Calculated properties

CHGNet 0.3.0+D3(BJ) (machine-learned potential) gives sulfur dioxide (SO2) in P21 (external pressure of 1.5 GPa) (remark: doubtful: it relaxed to a cell whose proportions differ from the given one's by over 8%) a lowest zone-centre optic mode frequency (negative when imaginary) of 82.29 cm^-1.
r2SCAN gives C incorporated on the O site in amorphous silicon-oxygen (33.3 at.% Si and 66.7 at.% O) (site average) (remark: the same calculation in HSE06 failed its lab check; a learned potential made the glass) a double donor level (+2/+1) above Ev of 0.27 eV, a donor level (+1/0) above Ev of 1.51 eV, an acceptor level (0/-1) above Ev of 4.26 eV and a double acceptor level (-1/-2) above Ev of 5.78 eV.
r2SCAN+rVV10 with HSE06 band edges gives the TiAlN2(001) [rock salt (100)]/BiS2(10-1) contact (remark: this method failed a lab check: a barrier's change between two metals on one substrate) a φBp of 0.70 eV.
r2SCAN predicts that HfNi3Cu2 in R3m has a G of 87 GPa and an E of 226 GPa.